| formula | space group | case | method | remark | result |
|---|---|---|---|---|---|
| CdMgTe2 | Pmn2_1 | for T = 300 K | r2SCAN+rVV10 | - | intragranular κ_lat along the a axis (grain size 100 nm) 2.6 W/m-K; intragrain lattice thermal conductivity along b for a grain size of 100 nm 1.9 W/m-K; lattice thermal conductivity along the c axis within a single 100 nm grain 2.1 W/m-K |
| Cu3Al(001)/ZnSiAs2(110) contact | - | - | r2SCAN+rVV10 with HSE06 band edges | this method failed a lab check: a barrier's change between two metals on one substrate | Schottky barrier to the conduction band 0.97 eV; Schottky barrier to the valence band 0.73 eV |
| C14H8Fe2N2O8Se2 | P2_1 | - | r2SCAN+rVV10 | - | average partial charge on nitrogen by Bader partitioning -0.49 e; average partial charge on hydrogen by Bader partitioning 0.10 e; average partial charge on iron by Bader partitioning 0.73 e; average partial charge on carbon by Bader partitioning 0.51 e; average partial charge on oxygen by Bader partitioning -1.03 e; average partial charge on selenium by Bader partitioning -0.11 e |
| Ba4PbSe5 | I4 | - | r2SCAN+rVV10 | - | average Bader volume of Ba 28.2 Å^3; average Bader volume of Pb 29.0 Å^3; average Bader volume of Se 41.4 Å^3 |
| Ge2PSc6Te3 | C2/m | - | r²SCAN | - | reflectance at 450 nm 38 %; reflectance at 550 nm 39 %; reflectance at 633 nm 44 %; reflectance at 650 nm 45 % |
| L12 Pb3Pu | - | - | r²SCAN | - | ε″ (interband, 3 eV) 12; ε″ (interband, 5 eV) 7.8 |
| tetragonal SiS2 | I-42d | N on S's site | HSE | - | (0/1+) level relative to the valence band maximum 0.03 eV; (0/1+) level's depth below the conduction band minimum 4.17 eV; (1−/0) level relative to the valence band maximum 0.98 eV; (1−/0) level's depth below the conduction band minimum 3.22 eV |
| Hg4SSeTe2 | P3m1 | - | GGA-PBEsol | - | frequency of the lowest Γ-point optical mode (negative values denote imaginary frequencies) 16.27 cm^-1; κ_l,avg (300 K) 0.537 W/m-K; lattice thermal conductivity κ_⊥ (normal to c) at 300 K 0.544 W/m-K; lattice thermal conductivity κ_L along c at 300 K 0.525 W/m-K; mean phonon thermal conductivity κ_ph at 300 K, excluding phonon-isotope scattering 0.538 W/m-K |
| SrIrGaSn | R3m | - | r²SCAN | - | ε″ (interband, 3 eV) 6.1; ε″ (interband, 5 eV) 5.5 |
| AgNi2S4 | Fd-3m | - | r²SCAN | - | saturation magnetisation μ_0M_s 0.098 T; electron spin polarisation at ε_F 95 % |
| Ac3InS6 | Cmc2_1 | (021) surface plane | r2SCAN+rVV10 | - | E_surf 0.7 J/m² |
| Ag3ScTe5Zr | P2_1/m | - | r2SCAN+rVV10 | - | volume per atom 27 Å³ per atom |